According to r2SCAN, Ho2Si2O7 in Pnma (remark: 4f levels left out) has a calculated Eg (direct) of 5.86 eV.
At the HSE06 + SOC level, electrons in K2HfF6 in C2/c shows a highest power factor normalised by the relaxation time at 300 K of 6.3 ×10¹⁰ W/(m K² s), a highest power factor normalised by the relaxation time at 600 K of 10 ×10¹⁰ W/(m K² s) and a highest power factor normalised by the relaxation time at 900 K of 9.9 ×10¹⁰ W/(m K² s).
According to r2SCAN, TmRh₃C in Pm3̄m has an intraband plasma frequency of 1.79 eV, a vF,rms of 4.60 ×10⁵ m/s and an electrical resistivity times electron MFP of 86.1 ×10⁻¹⁶ Ω m².
According to N12, Mg₃Hg₂Te₅ in R3m has a me* of 0.06 m₀.
According to r2SCAN+rVV10, NiCuAuSe in Immm has a highest magnetic moment on any atom of 0.79 Bohr magnetons, a magnetisation μ0M of 0.00 T, a magnitude of the spin polarisation of the Fermi-level density of states of 0.00 % and a FM stabilisation energy against the most favourable competing order of -53 meV per magnetic atom.
At the r2SCAN+rVV10 level, Na2CaZn2Se4 in C2/m shows a calculated Eg (direct) of 2.16 eV.
At the r2SCAN+U level, TlNiO₃ in Pnma shows an interband contribution to ε2 at 0.5 eV of 8.9, an interband contribution to ε2 at 0.75 eV of 8.2, an interband contribution to ε2 at 1 eV of 10, an interband contribution to ε2 at 1.25 eV of 9.7, an interband contribution to ε2 at 1.5 eV of 6.9 and an interband contribution to ε2 at 2 eV of 4.9.
At the r2SCAN shifted to the HSE06 gap level, Na₃Cu(CO₃)(PO₄) in P2₁/m shows a n(589 nm) at 20° from the a axis of 1.57, a n (λ = 589 nm, E at 5° to b) of 1.63 and an index of refraction at 589 nm for light polarized 22° from the c-axis of 1.65.
At the r2SCAN+rVV10 level, Cs₃NbSe₄ in Pnma shows a shortest Nb–Se distance of 2.40 Å and a shortest Cs–Se distance of 3.53 Å.
At the r2SCAN level, Fe-57 Moessbauer spectrometry of Zr₂FeNiSb₂ in R3m shows a Fe Mössbauer shift δ (w.r.t. alpha-Fe) of 0.13 mm/s, a quadrupole splitting (QS) at the Fe site of 0.23 mm/s, an EFG Vzz (Fe) of 1.38 ×10²¹ V/m² and an iron electric field gradient (EFG) asymmetry parameter of 0.00.
According to r2SCAN, rock-salt CsF has a specific isochoric heat capacity cv at T = 298 K of 0.320 J/g·K.
At the r2SCAN level, CsRbBr2Cl4 in R-3m (2 + 2 superlattice) shows a me* of 1.24 m₀.